Calculated properties

dichromium carbide (Cr2C) in No. 60 was studied in r²SCAN, where its energy above hull equals 5 meV/atom, its cohesive energy equals 4.86 eV/atom, its states at Fermi level equals 0.49 per eV per atom, its unenhanced Sommerfeld coefficient equals 3.45 mJ/(mol K²) and its density equals 6.08 g/cm³.
Within PBEsol+DMFT, the (10-11) surface of Cr2Ti2C3 in No. 166 (7.6 Å thick film) is found to have an electronic heat capacity coefficient γ of 27.041 mJ/(mol K²).
NpInPb2O8 in No. 65 was studied in r²SCAN, where its energy above hull equals 83 meV/atom, its cohesive energy equals 4.73 eV/atom, its states at Fermi level equals 0.13 per eV per atom, its unenhanced Sommerfeld coefficient equals 3.7 mJ/(mol K²), its density equals 8.63 g/cm³ and its formation energy with spin-orbit coupling equals -1.776 eV/atom.
GaCo3C in No. 221 was studied in r²SCAN, where its energy above hull equals 101 meV/atom, its cohesive energy equals 4.90 eV/atom, its states at Fermi level equals 0.36 per eV per atom, its unenhanced Sommerfeld coefficient equals 4.30 mJ/(mol K²) and its density equals 8.29 g/cm³.
GaNi2S4 in No. 227 was studied in PBEsol+DMFT, where its electronic heat capacity coefficient γ equals 20.797 mJ/(mol K²).
antiperovskite ZnNi3C (+0.8% isotropic strain within the (001) plane) was studied in PBEsol+DMFT, where its electronic heat capacity coefficient γ equals 12.525 mJ/(mol K²).
Ti3Pd4Zn2 in C2/m was studied in r²SCAN, where its energy above hull equals 55 meV/atom, its cohesive energy equals 4.24 eV/atom, its states at Fermi level equals 0.49 per eV per atom, its unenhanced Sommerfeld coefficient equals 10.44 mJ/(mol K²) and its density equals 8.56 g/cm³.
Within first-order quasi-harmonic phonons in HSE06 (with r²SCAN's k-mesh correction), L12 Ni3Ge in Pm-3m is found to have a mean linear thermal expansion at 300 K by HSE06 of 13.05 10⁻⁶/K, a mean linear thermal expansion from 300 to 1000 K by HSE06 of 13.8 10⁻⁶/K, a mean Grüneisen parameter at 300 K by HSE06 of 2.30, a thermal pressure coefficient at 300 K by HSE06 of 8.06 MPa/K, a Reuss bulk modulus at 300 K by HSE06 of 198.9 GPa and a heat capacity at constant pressure at 300 K by HSE06 of 96.0 J/(mol K).
CaMg7Zn5 in Imm2 was studied in r²SCAN, where its energy above hull equals 10 meV/atom, its cohesive energy equals 1.78 eV/atom, its states at Fermi level equals 0.30 per eV per atom, its unenhanced Sommerfeld coefficient equals 9.4 mJ/(mol K²) and its density equals 3.54 g/cm³.
Within r²SCAN, YMnAl11 in C2/m is found to have an energy above hull of 37 meV/atom, a cohesive energy of 3.78 eV/atom, a states at Fermi level of 0.40 per eV per atom, an unenhanced Sommerfeld coefficient of 12.2 mJ/(mol K²) and a density of 3.38 g/cm³.
Within PBEsol+DMFT, Co3Ni in P63/mmc (at 8 GPa) is found to have an electronic heat capacity coefficient γ of 76.72 mJ/(mol K²).
Ca2Sr2Ba3 in No. 12 was studied in r²SCAN, where its energy above hull equals 35 meV/atom, its cohesive energy equals 1.96 eV/atom, its states at Fermi level equals 0.63 per eV per atom, its unenhanced Sommerfeld coefficient equals 10.43 mJ/(mol K²) and its density equals 2.81 g/cm³.
IrNaSe2 in No. 194 was studied in self-consistent phonons (a learned potential corrected by r²SCAN+rVV10, on DFT's structure as the potential relaxed it when warm), where its temperature from which it is stable by SCPH in a potential corrected to r2SCAN equals 0.0 K, its anharmonicity σ, without zero-point motion, at 300 K by SCPH in a potential corrected to r2SCAN equals 0.17, its static frequency of the softest mode that doubles the cell at 300 K by SCPH in a potential corrected to r2SCAN equals 15 cm⁻¹, its static frequency of the lowest optical mode at Γ at 300 K by SCPH in a potential corrected to r2SCAN equals 22 cm⁻¹, its lowest static frequency in the superlattice at 300 K by SCPH in a potential corrected to r2SCAN equals 15 cm⁻¹ and its vibrational entropy at 300 K by SCPH in a potential corrected to r2SCAN equals 133.2 J/(mol K).
CaMnGa3 in I-4m2 was studied in r²SCAN, where its energy above hull equals 28 meV/atom, its cohesive energy equals 3.19 eV/atom, its states at Fermi level equals 0.28 per eV per atom, its unenhanced Sommerfeld coefficient equals 3.25 mJ/(mol K²) and its density equals 5.24 g/cm³.
SrNiCuSi2 in I-4m2 was studied in r²SCAN, where its energy above hull equals 57 meV/atom, its cohesive energy equals 4.38 eV/atom, its states at Fermi level equals 0.52 per eV per atom, its unenhanced Sommerfeld coefficient equals 6.15 mJ/(mol K²) and its density equals 5.26 g/cm³.
Within r²SCAN+rVV10, amorphous Sn52Ga31W17 oxide (remark: a learned potential made the glass) is found to have a vibrational entropy at 300 K of 2.33 k_B per atom and a zero-point energy of 71.5 meV/atom.
Ga2Co2Ge in No. 164 (+1% isotropic strain within the (0001) plane) was studied in PBEsol+DMFT, where its electronic heat capacity coefficient γ equals 10.275 mJ/(mol K²).
Within r²SCAN+U, Sc2MnO4 in No. 227 is found to have an isochoric heat capacity (50 K) of 12.6 J/(mol K), an isochoric heat capacity (100 K) of 45.5 J/(mol K), an isochoric heat capacity (200 K) of 105.0 J/(mol K), an isochoric heat capacity (298 K) of 135.1 J/(mol K), an isochoric heat capacity (600 K) of 163.1 J/(mol K) and an isochoric heat capacity (1000 K) of 170.1 J/(mol K).
AuCaSi2 in No. 11 was studied in r²SCAN, where its energy above hull equals 62 meV/atom, its cohesive energy equals 4.21 eV/atom, its states at Fermi level equals 0.21 per eV per atom, its unenhanced Sommerfeld coefficient equals 2.00 mJ/(mol K²), its density equals 6.22 g/cm³ and its formation energy with spin-orbit coupling equals -0.512 eV/atom.
strontium yttrium tantalate (Sr2YTaO6) in No. 14 was studied in r²SCAN, harmonic, where its ratio of the lowest phonon gap's upper edge to its lower (1 if there is no gap) by r2SCAN equals 1.11, its zero-point energy by r2SCAN equals 55.9 meV per atom and its vibrational entropy at 298 K by r2SCAN equals 236 J/(mol K).
Zn2NI in Pnma was studied in r²SCAN, where its vibrational entropy (50 K) equals 27.2 J/(mol K), its vibrational entropy (100 K) equals 62.8 J/(mol K), its vibrational entropy (200 K) equals 110.0 J/(mol K), its vibrational entropy (298 K) equals 142.0 J/(mol K), its vibrational entropy (600 K) equals 205.6 J/(mol K) and its vibrational entropy (1000 K) equals 255.2 J/(mol K).
Within r²SCAN, magnesium boron nitride (Mg3BN3) in No. 123 is found to have an isochoric heat capacity (50 K) of 7.7 J/(mol K), an isochoric heat capacity (100 K) of 37.8 J/(mol K), an isochoric heat capacity (200 K) of 93.1 J/(mol K), an isochoric heat capacity (298 K) of 121.8 J/(mol K), an isochoric heat capacity (600 K) of 154.0 J/(mol K) and an isochoric heat capacity (1000 K) of 165.9 J/(mol K).
teepleite (Na2BO4H4Cl) was studied in r²SCAN, where its vibrational entropy (50 K) equals 12 J/(mol K), its vibrational entropy (100 K) equals 52 J/(mol K), its vibrational entropy (200 K) equals 128 J/(mol K), its vibrational entropy (298 K) equals 191 J/(mol K), its vibrational entropy (600 K) equals 332 J/(mol K) and its vibrational entropy (1000 K) equals 457 J/(mol K).
Within r²SCAN+rVV10, Tl2TeSe3 in No. 15 is found to have an energy above hull of 40 meV/atom, a cohesive energy of 2.79 eV/atom, a states at Fermi level of 0.03 per eV per atom, an unenhanced Sommerfeld coefficient of 0.42 mJ/(mol K²), a density of 7.24 g/cm³ and a formation energy with spin-orbit coupling of -0.194 eV/atom.